Simulation summary

TaMnGe (P-62m)
functional: r2SCAN
nearest neighbours (Mn–Ge): 2.45 Å
nearest neighbours (Ta–Ge): 2.68 Å

Tl3O4 (Fd-3m)
functional: r2SCAN
nearest neighbours (Tl–O): 2.30 Å

CuGa3 (P4/mmm)
functional: r2SCAN
nearest neighbours (Cu–Ga): 2.61 Å
nearest neighbours (Ga–Ga): 2.82 Å

Ti5Ge3O (P63/mcm)
functional: r2SCAN
nearest neighbours (Ti–O): 2.19 Å
nearest neighbours (Ti–Ti): 2.61 Å
nearest neighbours (Ti–Ge): 2.63 Å

K3La2YS6 (C2/m)
functional: r2SCAN+rVV10
nearest neighbours (Y–S): 2.78 Å
nearest neighbours (La–S): 2.89 Å
nearest neighbours (K–S): 3.18 Å

Cu3Ga (I4/mmm)
functional: r2SCAN
nearest neighbours (Cu–Cu): 2.58 Å
nearest neighbours (Cu–Ga): 2.58 Å

ZrCo4Ag (F-43m)
functional: r2SCAN
nearest neighbours (Co–Co): 2.41 Å
nearest neighbours (Co–Ag): 2.84 Å
nearest neighbours (Zr–Co): 2.84 Å

BaMg2Au4Al (R-3m)
functional: r2SCAN
nearest neighbours (Au–Al): 2.68 Å
nearest neighbours (Mg–Au): 2.71 Å
nearest neighbours (Ba–Au): 3.44 Å

SrFeP2O7 (P21/c)
functional: r2SCAN+U
nearest neighbours (P–O): 1.51 Å
nearest neighbours (Fe–O): 1.99 Å
nearest neighbours (Sr–O): 2.54 Å

CsCu2F4 (I41/a)
functional: r2SCAN
nearest neighbours (Cu–F): 1.96 Å
nearest neighbours (Cs–F): 3.02 Å

LiPd2AgH2 (Cmmm)
functional: r2SCAN
nearest neighbours (Pd–H): 1.97 Å
nearest neighbours (Li–H): 2.03 Å
nearest neighbours (Ag–H): 2.24 Å

La8Ge3Sb3 (C2)
functional: r2SCAN+rVV10
nearest neighbours (La–Ge): 3.05 Å
nearest neighbours (La–Sb): 3.20 Å

Ba2RuH6 (Fm-3m)
functional: r2SCAN
nearest neighbours (Ru–H): 1.73 Å
nearest neighbours (Ba–H): 2.85 Å

CaAl2Si2 (I4/mmm)
functional: r2SCAN
nearest neighbours (Al–Si): 2.54 Å
nearest neighbours (Ca–Si): 3.19 Å

AgIn2Ga5 (P21/m)
functional: r2SCAN
nearest neighbours (Ag–Ga): 2.56 Å
nearest neighbours (Ga–Ga): 2.63 Å
nearest neighbours (In–Ga): 2.96 Å

Ca2Pt4ZnSi3 (P-4m2)
functional: r2SCAN
nearest neighbours (Pt–Si): 2.35 Å
nearest neighbours (Pt–Zn): 2.50 Å
nearest neighbours (Ca–Pt): 3.18 Å

Mg2Co2In (P4/mbm)
functional: r2SCAN
nearest neighbours (Co–Co): 2.20 Å
nearest neighbours (Co–In): 2.54 Å
nearest neighbours (Mg–Co): 2.78 Å

Cr4SnSe8 (R-3m)
functional: r2SCAN
nearest neighbours (Cr–Se): 2.53 Å
nearest neighbours (Sn–Se): 2.81 Å

Y4As3S (I4/mmm)
functional: r2SCAN
nearest neighbours (Y–As): 2.87 Å
nearest neighbours (Y–S): 2.88 Å

BaPuO2N (P4/mmm)
functional: r2SCAN
nearest neighbours (Pu–N): 2.09 Å
nearest neighbours (Pu–O): 2.21 Å
nearest neighbours (Ba–O): 3.04 Å

Bi3AuO7 (C2221)
functional: r2SCAN
nearest neighbours (Au–O): 2.02 Å
nearest neighbours (Bi–O): 2.26 Å

Cs2K(CO3)2 (C2/m)
functional: r2SCAN
nearest neighbours (C–O): 1.28 Å
nearest neighbours (K–O): 2.69 Å
nearest neighbours (Cs–O): 3.14 Å

Sr8As5S (I-4)
functional: r2SCAN+rVV10
nearest neighbours (Sr–S): 3.06 Å
nearest neighbours (Sr–As): 3.10 Å

Y2ScAuO (P4/mmm)
functional: r2SCAN
nearest neighbours (Sc–O): 2.17 Å
nearest neighbours (Y–O): 2.36 Å
nearest neighbours (Y–Au): 3.21 Å